Calculated properties

Ag2BiTeI3 (Cm) was studied in r2SCAN+D4, where its theoretical density equals 5.99 g/cc.

Within r2SCAN meta-GGA, YMgPdSn (F-43m) is found to have a theoretical density of 6.84 g/cc, a decomposition energy ΔEd (compound minus competing phases) of 260 meV/atom, a cohesion energy of 3.84 eV atom⁻¹ and a D(EF) of 0.38 per eV per atom.

MnTcO3 (R3) was studied in r2SCAN+U, where its theoretical density equals 5.84 g/cc.

NaYCdO3 (C2/m) was studied in r2SCAN+rVV10, where its theoretical density equals 5.70 g/cc, its decomposition energy ΔEd (compound minus competing phases) equals 16 meV/atom and its cohesion energy equals 5.05 eV atom⁻¹.